DFT results

MoxSn1−xO2 (x = 0.75) [P42/mnm], random alloy / r²SCAN+U / formation energy from the elements -2.0 eV/atom
ScIrSb (scandium iridium antimonide) [Pnma] / r²SCAN / density of states at the Fermi energy including spin-orbit interaction 0.41 per eV per atom
Ge5Te4S [Imm2], (010) surface, ending in Te over Ge, from the bulk band edges / HSE / surface ionisation energy 4.5 eV
niobium monoxide [Pm-3m], niobium-site tungsten (W(Nb)), 8.33% W doping / GGA-PBEsol / electronic density of states near the Fermi level (within about 0.4 eV) 0.436 states/eV per atom
melt-quenched amorphous Ba-doped SiO2 (16 cation % Ba) / r²SCAN+rVV10 (remark: a learned potential made the glass; this method failed its lab check; its conductivities tend to be low) / Allen-Feldman thermal conductivity at 600 K 0.886 W/m·K
BaCaPtAl intermetallic [R3m] / r²SCAN+rVV10 / ηQ(Al) 0.00
boron arsenide (110) on an indium arsenide (110) substrate / r²SCAN+rVV10 / work of separation W_sep 0.978 J/m² / closest atomic contact across the interface 2.09 Å / interface dipole 0.416 eV
pentafluorophenylsilver [Cmcm] / r²SCAN+D3(BJ) / calculated smallest direct gap 3.671 eV